Computed values

CrF5In2 (C2/m, no. 12) | hybrid DFT (HSE06) | sizes of the largest moments within atomic spheres (Cr) 2.42 μB
CuPdO3 (Cmmm) | hybrid DFT (HSE06) | sizes of the largest moments within atomic spheres (Cu) 0.77 μB